First-principles data

[r²SCAN with HSE06 band edges] BiMg2O2(PO4) (Pnma), Bi on Mg's site, site 4c at 0.41 0.25 0.8, in the growth that favours it most (remark: further charges may be stable): charge-state +1 formation energy (EF at the VB maximum) = -1.77 eV, charge-state 0 formation energy (EF at the VB maximum) = 2.37 eV, charge-state -1 formation energy (EF at the VB maximum) = 6.50 eV, charge-state -2 formation energy (EF at the VB maximum) = 11.61 eV, charge-state -3 formation energy (EF at the VB maximum) = 16.76 eV
[r²SCAN with spin–orbit coupling] rubidium copper tantalum sulfide (Rb2CuTaS4) (Fddd), negative charge carriers (e⁻): 300 K Seebeck coefficient when doped to 1e+18 carriers per cubic centimeter = -690 μV K⁻¹, 300 K Seebeck coefficient when doped to 1e+19 carriers per cubic centimeter = -492 μV K⁻¹, 300 K Seebeck coefficient when doped to 1e+20 carriers per cubic centimeter = -292 μV K⁻¹, 300 K Seebeck coefficient when doped to 1e+21 carriers per cubic centimeter = -89 μV K⁻¹
[r²SCAN with HSE06 band edges] calcium chromate (I4_1/amd), Ca self-interstitial (Ca_i) (remark: further charges may be stable): free-to-bound emission linewidth at 300 K (hole capture in charge state +1) = 0.48 eV
[r²SCAN+rVV10] Bi1 I1 Mn1 Se2 (C2/m): magnitude of CQ(I) = 297 MHz, I NQR frequency ν_NQR (highest line) = 89.1 MHz